DFT results

Q: What does r²SCAN give for hexagonal IrMg₃Ca₂ (P6₃/mmc, #194)?
A: The absorptive part of the interband relative permittivity at 0.5 eV is 91, the absorptive part of the interband relative permittivity at 0.75 eV is 62, the absorptive part of the interband relative permittivity at 1 eV is 39, the absorptive part of the interband relative permittivity at 1.25 eV is 29, the absorptive part of the interband relative permittivity at 1.5 eV is 21 and the absorptive part of the interband relative permittivity at 2 eV is 14.

Task: estimate the r²SCAN result for orthorhombic Pt₂Co₂Zr₇ (Imm2, #44).
Answer: absorptive part of the interband relative permittivity at 3 eV 16 and absorptive part of the interband relative permittivity at 5 eV 11

Task: estimate the r²SCAN result for monoclinic Er₅S₇ (C2/m, #12).
Answer: absorptive part of the interband relative permittivity at 0.5 eV 1.3, absorptive part of the interband relative permittivity at 0.75 eV 3.7, absorptive part of the interband relative permittivity at 1 eV 4.4, absorptive part of the interband relative permittivity at 1.25 eV 3.3, absorptive part of the interband relative permittivity at 1.5 eV 2.9 and absorptive part of the interband relative permittivity at 2 eV 1.3

Q: What does r²SCAN give for cubic Ag₇Mg (Fm3̄m, #225)?
A: The absorptive part of the interband relative permittivity at 0.5 eV is 23, the absorptive part of the interband relative permittivity at 0.75 eV is 6.5, the absorptive part of the interband relative permittivity at 1 eV is 3.1, the absorptive part of the interband relative permittivity at 1.25 eV is 1.9, the absorptive part of the interband relative permittivity at 1.5 eV is 1.4 and the absorptive part of the interband relative permittivity at 2 eV is 1.1.

Q: What does r²SCAN give for TaSi2 (I4/mmm)?
A: The absorptive part of the interband relative permittivity at 3 eV is 17 and the absorptive part of the interband relative permittivity at 5 eV is 22.

Task: estimate the r²SCAN result for trigonal Ga₆Nb₁₀C (P3̄1m, #162).
Answer: absorptive part of the interband relative permittivity at 3 eV 16 and absorptive part of the interband relative permittivity at 5 eV 10

Task: estimate the r²SCAN result for cubic GaZnAuAg (F4̄3m, #216).
Answer: absorptive part of the interband relative permittivity at 0.5 eV 41, absorptive part of the interband relative permittivity at 0.75 eV 40, absorptive part of the interband relative permittivity at 1 eV 27, absorptive part of the interband relative permittivity at 1.25 eV 40, absorptive part of the interband relative permittivity at 1.5 eV 35 and absorptive part of the interband relative permittivity at 2 eV 24

Task: estimate the r²SCAN result for monoclinic InNiCa (C2/m, #12).
Answer: absorptive part of the interband relative permittivity at 3 eV 9.9 and absorptive part of the interband relative permittivity at 5 eV 4.2

Task: estimate the r²SCAN result for tetragonal GaPt₂ScLa (I4̄m2, #119).
Answer: absorptive part of the interband relative permittivity at 3 eV 10 and absorptive part of the interband relative permittivity at 5 eV 7.5

Q: What does r²SCAN give for tetragonal ordered Zr₀.₈Ti₀.₂Fe (P4/mmm, #123)?
A: The absorptive part of the interband relative permittivity at 3 eV is 17 and the absorptive part of the interband relative permittivity at 5 eV is 11.

Q: What does r²SCAN give for cubic Ga₄Ni₄Sr₃ (I4̄3m, #217)?
A: The absorptive part of the interband relative permittivity at 0.5 eV is 98, the absorptive part of the interband relative permittivity at 0.75 eV is 69, the absorptive part of the interband relative permittivity at 1 eV is 32, the absorptive part of the interband relative permittivity at 1.25 eV is 17, the absorptive part of the interband relative permittivity at 1.5 eV is 16 and the absorptive part of the interband relative permittivity at 2 eV is 15.

Q: What does r²SCAN give for ε-NiIn (P6/mmm)?
A: The absorptive part of the interband relative permittivity at 3 eV is 10 and the absorptive part of the interband relative permittivity at 5 eV is 8.1.

Task: estimate the r²SCAN result for tetragonal ordered FeRh₂In₀.₅Al₀.₅ (P4/mmm, #123).
Answer: absorptive part of the interband relative permittivity at 3 eV 18 and absorptive part of the interband relative permittivity at 5 eV 6.0

Q: What does r²SCAN give for orthorhombic Au₆ScY₅ (Immm, #71)?
A: The absorptive part of the interband relative permittivity at 3 eV is 6.5 and the absorptive part of the interband relative permittivity at 5 eV is 6.4.

Task: estimate the r²SCAN result for rhombohedral Hf₄GaS₈ (R3̄m, #166).
Answer: absorptive part of the interband relative permittivity at 0.5 eV 2.7, absorptive part of the interband relative permittivity at 0.75 eV 0.40, absorptive part of the interband relative permittivity at 1 eV 0.10, absorptive part of the interband relative permittivity at 1.25 eV 0.30, absorptive part of the interband relative permittivity at 1.5 eV 0.55 and absorptive part of the interband relative permittivity at 2 eV 1.1

Q: What does r2SCAN+rVV10 give for monoclinic Hf₄PTe₅ (C2/m, #12)?
A: The absorptive part of the interband relative permittivity at 0.5 eV is 14, the absorptive part of the interband relative permittivity at 0.75 eV is 9.9, the absorptive part of the interband relative permittivity at 1 eV is 11, the absorptive part of the interband relative permittivity at 1.25 eV is 9.2, the absorptive part of the interband relative permittivity at 1.5 eV is 11 and the absorptive part of the interband relative permittivity at 2 eV is 18.

Q: What does r²SCAN give for BaSr2CaIn4 (R-3m)?
A: The absorptive part of the interband relative permittivity at 3 eV is 5.2 and the absorptive part of the interband relative permittivity at 5 eV is 4.2.

Q: What does r²SCAN give for Mg5Ag (P-62m)?
A: The absorptive part of the interband relative permittivity at 0.5 eV is 57, the absorptive part of the interband relative permittivity at 0.75 eV is 24, the absorptive part of the interband relative permittivity at 1 eV is 32, the absorptive part of the interband relative permittivity at 1.25 eV is 99, the absorptive part of the interband relative permittivity at 1.5 eV is 61 and the absorptive part of the interband relative permittivity at 2 eV is 16.

Q: What does r²SCAN give for LaPtZn (P-6m2)?
A: The absorptive part of the interband relative permittivity at 3 eV is 9.8 and the absorptive part of the interband relative permittivity at 5 eV is 4.4.

Task: estimate the r2SCAN+rVV10 result for tetragonal Pt₂La₂Te (I4/mmm, #139).
Answer: absorptive part of the interband relative permittivity at 3 eV 9.6 and absorptive part of the interband relative permittivity at 5 eV 12

Q: What does r²SCAN give for orthorhombic AlGaAuTi (Pmmm, #47)?
A: The absorptive part of the interband relative permittivity at 3 eV is 13 and the absorptive part of the interband relative permittivity at 5 eV is 12.

Task: estimate the r²SCAN result for orthorhombic InPd₅Mg₂ (Pbam, #55).
Answer: absorptive part of the interband relative permittivity at 0.5 eV 26, absorptive part of the interband relative permittivity at 0.75 eV 26, absorptive part of the interband relative permittivity at 1 eV 36, absorptive part of the interband relative permittivity at 1.25 eV 46, absorptive part of the interband relative permittivity at 1.5 eV 37 and absorptive part of the interband relative permittivity at 2 eV 18

Q: What does r²SCAN give for monoclinic W₇V₅ (C2/m, #12)?
A: The absorptive part of the interband relative permittivity at 3 eV is 21 and the absorptive part of the interband relative permittivity at 5 eV is 20.

Q: What does r²SCAN give for tetragonal Pd₅Zr₄Mg (P4/mmm, #123)?
A: The absorptive part of the interband relative permittivity at 3 eV is 6.1 and the absorptive part of the interband relative permittivity at 5 eV is 11.

Task: estimate the r²SCAN result for hexagonal SnZnTi₆ (P6̄m2, #187).
Answer: absorptive part of the interband relative permittivity at 3 eV 14 and absorptive part of the interband relative permittivity at 5 eV 7.6

Task: estimate the r²SCAN result for hexagonal Hf₄C₂BiSb (P6̄m2, #187).
Answer: absorptive part of the interband relative permittivity at 0.5 eV 45, absorptive part of the interband relative permittivity at 0.75 eV 36, absorptive part of the interband relative permittivity at 1 eV 26, absorptive part of the interband relative permittivity at 1.25 eV 24, absorptive part of the interband relative permittivity at 1.5 eV 22 and absorptive part of the interband relative permittivity at 2 eV 16

Task: estimate the r²SCAN result for cubic CuSr₄ (Pm3̄m, #221).
Answer: absorptive part of the interband relative permittivity at 3 eV 2.8 and absorptive part of the interband relative permittivity at 5 eV 1.8

Task: estimate the r²SCAN result for SrPtZn2 (Pnma).
Answer: absorptive part of the interband relative permittivity at 3 eV 11 and absorptive part of the interband relative permittivity at 5 eV 4.9

Task: estimate the r²SCAN result for rhombohedral GaZnMg₆Ba₂ (R3̄m, #166).
Answer: absorptive part of the interband relative permittivity at 0.5 eV 37, absorptive part of the interband relative permittivity at 0.75 eV 45, absorptive part of the interband relative permittivity at 1 eV 45, absorptive part of the interband relative permittivity at 1.25 eV 41, absorptive part of the interband relative permittivity at 1.5 eV 34 and absorptive part of the interband relative permittivity at 2 eV 23

Task: estimate the r²SCAN result for triclinic Pd₄AcH₆ (P1, #1).
Answer: absorptive part of the interband relative permittivity at 0.5 eV 4.9, absorptive part of the interband relative permittivity at 0.75 eV 13, absorptive part of the interband relative permittivity at 1 eV 19, absorptive part of the interband relative permittivity at 1.25 eV 16, absorptive part of the interband relative permittivity at 1.5 eV 12 and absorptive part of the interband relative permittivity at 2 eV 10

Task: estimate the r²SCAN result for orthorhombic AuAgSr₄N₂ (Amm2, #38).
Answer: absorptive part of the interband relative permittivity at 0.5 eV 13, absorptive part of the interband relative permittivity at 0.75 eV 2.7, absorptive part of the interband relative permittivity at 1 eV 3.8, absorptive part of the interband relative permittivity at 1.25 eV 9.0, absorptive part of the interband relative permittivity at 1.5 eV 16 and absorptive part of the interband relative permittivity at 2 eV 14

Task: estimate the r²SCAN result for tetragonal FeMn₂TaC (P4/mmm, #123).
Answer: absorptive part of the interband relative permittivity at 3 eV 26 and absorptive part of the interband relative permittivity at 5 eV 11